Calculated properties

crystal & symmetry & system & functional & remark & result \\
\hline
InLiP & P-3m1 & - & PBEsol & - & hole mass (harmonic mean over directions) 0.163 m_e; shear modulus (Hill average) 33.23 GPa; Young's modulus (Hill average) 81.81 GPa; elastic constant C11 99.81 GPa; elastic constant C12 24.18 GPa \\
Ca6InPt2 & Immm & - & r2SCAN & - & plasma frequency 2.30 eV; rms Fermi velocity 3.15 ×10⁵ m/s; resistivity times mean free path 33.2 ×10⁻¹⁶ Ω m²; lowest plasma frequency 1.61 eV; highest plasma frequency 2.84 eV; resistivity times mean free path along best axis 24.3 ×10⁻¹⁶ Ω m² \\
Hf2Pd2AlSb & I-42d & Al vacancy & DD-RSH-CAM & - & transition level above valence band (+3/+2) 0.03 eV; transition level below conduction band (+3/+2) 0.48 eV; transition level above valence band (+2/+1) 0.18 eV; transition level below conduction band (+2/+1) 0.33 eV; transition level above valence band (+1/0) 0.29 eV; transition level below conduction band (+1/0) 0.22 eV \\
Ca4Cu5O10 & Cmme & - & r2SCAN & - & electron effective mass 2.40 m_e \\
AlN3Sr3 & P63/m & at 600 K & r2SCAN & - & lattice thermal conductivity (a) 2.2 W/(m K); lattice thermal conductivity (b) 2.2 W/(m K); lattice thermal conductivity (c) 3.4 W/(m K) \\
AsO3Sc & C2/c & at 600 K & r2SCAN & - & cubic forces at classical thermal displacements percent of harmonic 20; four phonon percent of heat carrying phonons scattering 8; tunnelling percent of conductivity 18 \\
LaN5Si3 & P212121 & - & an estimate of Ce³⁺'s light (r2SCAN+U ΔSCF and a learned potential's force constants) & - & estimated Stokes shift of Ce³⁺ 0.43 eV; estimated width of each of Ce³⁺'s two emission bands at 300 K 270 meV \\
Co2Sn2Ge & P-3m1 & - & HSE06 & - & lowest optical phonon at the zone centre (negative if imaginary) 78.93 cm⁻¹ \\
ordered Hg0.75Cd0.25Te & P-43m & - & r2SCAN+rVV10 & - & volume 35 Å³/atom \\
CuS2Y & Pnma & magnesium dopant on a copper site, in the growth that favours it most & r2SCAN with HSE06 band edges & further charges may be stable & formation energy with Fermi level at valence band top (charge +1) -0.25 eV \\
NiPdGa2 & P21 & - & r2SCAN & - & states at the Fermi level 0.30 per eV per atom \\
I6PuSb & C2 & - & r2SCAN+rVV10 & - & electron mass within layers 36 m_e; electron density of states mass 15 m_e; effective density of conduction states at 300 K 1.4e+21 per cm³; distance to the next conduction band of its spin 0.00 eV; distance to the conduction bottom of the other spin 1.11 eV; hole density of states mass 20 m_e \\